Cd2SiS4 in I-42m (uniaxial strain ε = +1% along [100]) was studied in r2SCANh, where its calculated smallest valence-to-conduction band gap at the same k-point equals 3.671 eV.